Computed values

* Mn3Rh3Se8 (R-3m): r2SCAN meta-GGA μ_0M 0.16 T, P(E_F) 100 %
* Ag2La4N (No. 139): r2SCAN meta-GGA μ_0M 0.022 T, P(E_F) -7 %